crystal; space group; case; functional; result
Mg3PCl3; Pm, No. 6; -; PET-OMat-S (machine-learned potential); lowest optical phonon at the zone centre (negative if imaginary) 58.52 cm⁻¹
ordered Ge0.25Si0.75; P2/m, No. 10; -; GFN1-xTB (tight binding); lowest optical phonon at the zone centre (negative if imaginary) 67.83 cm⁻¹
La4S2TeSeH4; C2/m, No. 12; -0.75% biaxial strain in the (010) plane; r2SCAN; "lowest optical phonon at the zone centre (negative if imaginary) 83.50 cm⁻¹; mean electronic relative permittivity 7.368; long-wavelength refractive index (mean over directions) 2.714"
α-O; C2/m, No. 12; -; LDA; lowest optical phonon at the zone centre (negative if imaginary) 137.4 cm⁻¹